Calculations on glassy In0.89Si0.11O1.555 with r2SCAN+rVV10 (remark: a learned potential made the glass) yield a mass density (ρ) of 6.40 g/cm^3. With r2SCAN+rVV10, we obtain for glassy Sn0.6Hf0.24Ga0.16O1.92 (remark: a learned potential made the glass) a mass density (ρ) of 7.117 g/cm^3, a modulus of elasticity of 136.092 GPa, a mean cation coordination number of 5.870, an average bond length of 2.063 Å and a formation energy of -2.248 eV per atom. With r2SCAN+rVV10, we obtain for orthorhombic TiGa23Al8Sb32 in Cmm2, no. 35 a calculated density of 5.20 g/cm^3, a formation energy with respect to competing phases of 29 meV atom⁻¹ and an atomisation energy per atom of 3.23 eV per atom. With r²SCAN, we obtain for orthorhombic Hf2SnVO8 in Cmm2, no. 35 a calculated density of 7.710 g/cm^3, an average nearest-neighbor distance ⟨d_NN⟩ of 1.995 Å, a unit-cell parameter a of 6.682 Å, a cell length b of 6.689 Å, a unit-cell edge length c of 6.308 Å and an avg. NN distance at the V site (6 neighbors) of 1.957 Å. With r²SCAN, we obtain for Tl2Ti4O9 in C2/m a calculated density of 5.88 g/cm^3. With r²SCAN, we obtain for monoclinic HfTi5Cr6Ge6 in P21/m, no. 11 a calculated density of 6.95 g/cm^3, a formation energy with respect to competing phases of 18 meV atom⁻¹, an atomisation energy per atom of 4.56 eV per atom and a D(E_F) of 0.50 per eV per atom. With r2SCAN+rVV10, we obtain for trigonal LaHfAsO6 in P312, no. 149 a calculated density of 6.76 g/cm^3, a formation energy with respect to competing phases of 164 meV atom⁻¹ and an atomisation energy per atom of 6.35 eV per atom. With GGA-PBEsol, we obtain for PbZnSnS3 in P3m1 a calculated density of 6.217 g/cm^3, an average nearest-neighbor distance ⟨d_NN⟩ of 2.689 Å, a unit-cell parameter a of 3.907 Å, a unit-cell edge length c of 9.851 Å and an avg. NN distance at the Zn site (6 neighbors) of 2.619 Å.